Simulation summary

## Rb2Mn3S4 (Ibam, No. 72), T = 300 K
r2SCAN+rVV10 results
lattice thermal conductivity κ_L: 1.9 W m⁻¹ K⁻¹
lattice thermal conductivity κ_pure of isotopically pure material: 1.9 W m⁻¹ K⁻¹
lattice contribution to the thermal conductivity with 100 nm grains: 1.5 W m⁻¹ K⁻¹
lattice thermal diffusivity α_L: 1.2 mm²/s
C_V: 1.60 MJ/(m³ K)
heat-capacity-weighted relative anharmonic linewidth (% of phonon frequency): 1.6

## rock-salt ZnO
r2SCAN meta-GGA results
D_calc: 6.96 g/cm3
energy relative to competing phases: 103 meV per atom
cohesion energy: 3.69 eV/atom
observed: density = 6.91 g/cm³ (rock salt); ZnO (P63mc): cohesive energy = 728.18 kJ/mol, or 3.7735 eV per atom (enthalpy of atomisation at 298.15 K)

## Mg3Ru2RhSn3 (P-62m, No. 189)
r2SCAN meta-GGA results
electronic density of states at the Fermi level N(E_F): 0.48 per eV per atom

## SrCa4Te5 (I4/mmm, No. 139), T = 600 K
r2SCAN+rVV10 results
cubic anharmonic force as a percentage of the harmonic force at classical thermal displacements: 28
percent of heat-carrying phonon scattering due to four-phonon processes: 18
percentage contribution of tunneling to thermal conductivity: 6